CdHg3Te4 (I-42m) by DFT (PBEsol) → unit cell volume 552.1 Å³, number of formula units Z 2
Lu5As2O10Cl (C2/m) by DFT (r2SCAN) → unit cell volume (Z = 2) 494.3 Å³